Formula, Space group, Theory, Remark, Result
Y6SnGe2S3, C2/m, r2SCAN, -, elastic stiffness C46 -16.2 GPa
Sc8Ru2Ag, Imm2, r2SCAN, -, elastic stiffness C44 14.9 GPa; elastic stiffness C55 22.9 GPa; elastic stiffness C66 34.4 GPa
Cr3Ga, Pm-3n, r2SCAN, -, elastic stiffness C11 184 GPa; elastic stiffness C12 46.4 GPa; elastic stiffness C44 71.8 GPa
Cu2P3O10, P21/m, r2SCAN, -, elastic stiffness C44 27.1 GPa; elastic stiffness C55 39.8 GPa; elastic stiffness C66 57.8 GPa; elastic stiffness C15 31.2 GPa; elastic stiffness C35 23.7 GPa
Hf2ZrNi2Pt2As4, Pm, r2SCAN, -, elastic stiffness C44 67.2 GPa; elastic stiffness C55 50.6 GPa; elastic stiffness C66 65.6 GPa; elastic stiffness C35 -21.5 GPa
Sc4Si2C, C2/m, r2SCAN, -, elastic stiffness C44 94.9 GPa; elastic stiffness C55 90.3 GPa; elastic stiffness C66 84.2 GPa; elastic stiffness C15 0.0 GPa; elastic stiffness C25 -3.8 GPa; elastic stiffness C35 7.4 GPa
BaSrY4O8, Pmc21, r2SCAN, -, elastic stiffness C11 270 GPa; elastic stiffness C12 86.3 GPa; elastic stiffness C13 70.8 GPa; elastic stiffness C22 215 GPa; elastic stiffness C23 72.8 GPa; elastic stiffness C33 183 GPa
Hf2N2S, Immm, r2SCAN, -, elastic stiffness C11 295 GPa; elastic stiffness C12 98.3 GPa; elastic stiffness C13 73.0 GPa; elastic stiffness C22 293 GPa; elastic stiffness C23 86.0 GPa; elastic stiffness C33 211 GPa
SnAs4Te7, P-3m1, r2SCAN+rVV10, -, elastic stiffness C11 94.3 GPa; elastic stiffness C12 22.5 GPa; elastic stiffness C13 23.6 GPa; elastic stiffness C33 35.6 GPa; elastic stiffness C44 27.8 GPa; elastic stiffness C14 14.4 GPa
CrNbS5, P21/m, r2SCAN+rVV10, -, elastic stiffness C46 -10.8 GPa
CaO2, C2/c, r2SCAN, -, elastic stiffness C11 171 GPa; elastic stiffness C12 70.9 GPa; elastic stiffness C13 81.1 GPa; elastic stiffness C22 150 GPa; elastic stiffness C23 62.1 GPa; elastic stiffness C33 150 GPa
Ba2AlBiSb, Pmmn, r2SCAN+rVV10, -, elastic stiffness C44 18.9 GPa; elastic stiffness C55 12.1 GPa; elastic stiffness C66 17.5 GPa
Ba2HoCu3O6, P4/mmm, r2SCAN, -, elastic stiffness C11 242 GPa; elastic stiffness C12 113 GPa; elastic stiffness C13 53.6 GPa; elastic stiffness C33 120 GPa; elastic stiffness C44 27.3 GPa; elastic stiffness C66 88.2 GPa
Na2SO4·8H2O, P-1, r2SCAN+rVV10, -, elastic stiffness C45 0.2 GPa; elastic stiffness C46 1.9 GPa; elastic stiffness C56 0.3 GPa
Ti6CO2N3, C2/m, r2SCAN, -, elastic stiffness C11 467 GPa; elastic stiffness C12 161 GPa; elastic stiffness C13 158 GPa; elastic stiffness C22 451 GPa; elastic stiffness C23 165 GPa; elastic stiffness C33 457 GPa
Nd5Ir2, C2/c, r2SCAN, -, elastic stiffness C44 29.9 GPa; elastic stiffness C55 23.7 GPa; elastic stiffness C66 9.5 GPa; elastic stiffness C15 2.0 GPa; elastic stiffness C25 -3.5 GPa; elastic stiffness C35 -1.4 GPa
Ca5Ga2Al, I4/mcm, r2SCAN, -, elastic stiffness C11 49.4 GPa; elastic stiffness C12 27.9 GPa; elastic stiffness C13 23.2 GPa; elastic stiffness C33 46.5 GPa; elastic stiffness C44 26.0 GPa; elastic stiffness C66 34.1 GPa
Ge3TeSe2, Cmc21, r2SCAN+rVV10, elastically unstable, elastic stiffness C11 65.1 GPa; elastic stiffness C12 11.2 GPa; elastic stiffness C13 1.5 GPa; elastic stiffness C22 20.9 GPa; elastic stiffness C23 -2.2 GPa; elastic stiffness C33 69.5 GPa
Sr2ScAu4Ga3, P-4m2, r2SCAN, -, elastic stiffness C11 112 GPa; elastic stiffness C12 42.6 GPa; elastic stiffness C13 68.1 GPa; elastic stiffness C33 109 GPa; elastic stiffness C44 27.2 GPa; elastic stiffness C66 24.4 GPa
La3Ge3Si, Imm2, r2SCAN, -, elastic stiffness C44 41.1 GPa; elastic stiffness C55 30.7 GPa; elastic stiffness C66 72.7 GPa
zinc-blende Ge0.5Si0.5, -, r2SCAN, -, elastic stiffness C11 149 GPa; elastic stiffness C12 52.1 GPa; elastic stiffness C44 76.9 GPa
CaP15, P-1, r2SCAN+rVV10, -, elastic stiffness C11 62.4 GPa; elastic stiffness C12 32.3 GPa; elastic stiffness C13 14.6 GPa; elastic stiffness C22 136 GPa; elastic stiffness C23 13.4 GPa; elastic stiffness C33 40.0 GPa
Sn2AsSe, R-3m, r2SCAN+rVV10, -, elastic stiffness C11 91.8 GPa; elastic stiffness C12 50.0 GPa; elastic stiffness C13 53.0 GPa; elastic stiffness C33 89.7 GPa; elastic stiffness C44 24.2 GPa; elastic stiffness C14 5.9 GPa
Rb2Gd4Cu4S9, C2/m, r2SCAN, -, elastic stiffness C44 30.2 GPa; elastic stiffness C55 31.7 GPa; elastic stiffness C66 39.2 GPa; elastic stiffness C15 5.2 GPa; elastic stiffness C25 1.8 GPa; elastic stiffness C35 -4.7 GPa
BaMgO2, P3121, r2SCAN, -, elastic stiffness C11 144 GPa; elastic stiffness C12 64.0 GPa; elastic stiffness C13 55.7 GPa; elastic stiffness C33 140 GPa; elastic stiffness C44 45.1 GPa; elastic stiffness C14 -3.4 GPa
PbP7, P21/c, r2SCAN, -, elastic stiffness C44 18.4 GPa; elastic stiffness C55 22.4 GPa; elastic stiffness C66 15.0 GPa; elastic stiffness C15 -0.2 GPa; elastic stiffness C25 4.2 GPa; elastic stiffness C35 5.2 GPa
Mg3Au2In, P4/mmm, r2SCAN, -, elastic stiffness C11 88.7 GPa; elastic stiffness C12 58.1 GPa; elastic stiffness C13 60.8 GPa; elastic stiffness C33 68.2 GPa; elastic stiffness C44 28.5 GPa; elastic stiffness C66 44.2 GPa
K2CdPt2O6, C2/m, r2SCAN, -, elastic stiffness C46 12.4 GPa
Sc3RuB7, Cmcm, r2SCAN, -, elastic stiffness C44 203 GPa; elastic stiffness C55 199 GPa; elastic stiffness C66 192 GPa
La6TiGe2S14, P3, r2SCAN, -, elastic stiffness C15 -1.3 GPa
Rb2(OH)Br, P21/m, r2SCAN+rVV10, -, elastic stiffness C46 -4.6 GPa
Cu3AsSe2S2, C2, r2SCAN, -, elastic stiffness C44 40.8 GPa; elastic stiffness C55 27.7 GPa; elastic stiffness C66 43.5 GPa; elastic stiffness C15 -11.1 GPa; elastic stiffness C25 1.6 GPa; elastic stiffness C35 11.3 GPa